formula; symmetry; functional; remark; result
Ba2CoO6Os; I4/mmm, tetragonal; PET-OMat-S (machine-learned potential); not the ground state; cell volume (Z = 2) 272.1 Å³
MgYLuO4; I4mm; DFT-PBE; -; "cell volume 168.4 Å³; number of formula units Z 2"
AcLi2O6Pu; R-3, rhombohedral; DFT-r2SCAN; -; cell volume (hexagonal axes, Z = 3) 418.5 Å³
Mo2PtTe8Ti; Pmm2, orthorhombic; rVV10; -; "cell volume 324.1 Å³; number of formula units Z 1"
GeHf2Si2V; Cmmm, orthorhombic; N12; -; cell volume (Z = 2) 189.2 Å³
AlLaO9Si3; P-6c2, hexagonal; DFT-r2SCAN; -; "cell volume 339.9 Å³; number of atoms in the cell 28"
lithium iodide; Cmcm, orthorhombic; DFT-PBEsol; -; "cell volume 236.3 Å³; number of formula units Z 4"
yttrium dialuminide; P6_3/mmc, hexagonal; vdW-DF-cx; -; cell volume (12 atoms) 240.1 Å³
Te4Zr; P4/mcc, tetragonal; optB86b-vdW; -; "cell volume (10 atoms) 308.5 Å³; volume per atom 30.85 Å³"
Heusler AlMn2V; Fm-3m, cubic; DFT (LDA); -; cell volume (Z = 4) 182.9 Å³
GePbSi4; P3m1, trigonal; RPBE; -; "cell volume 147.8 Å³; number of formula units Z 1"
Cd3ZnSe4; P-43m; r2SCAN+rVV10; -; "cell volume 214.4 Å³; number of formula units Z 1"
InGaMo2O8; P-3m1; SCAN; -; "cell volume 197.0 Å³; number of atoms in the cell 12"
Re4TaTi; F-43m, cubic; DFT-r2SCAN; -; cell volume (24 atoms) 388.2 Å³
MgO4Te; I-4, tetragonal; MS0; -; "cell volume 261.6 Å³; number of atoms in the cell 12"
GeInNi2; Fm-3m, cubic; DFT-PBE; -; "cell volume (16 atoms) 230.8 Å³; volume per atom 14.42 Å³"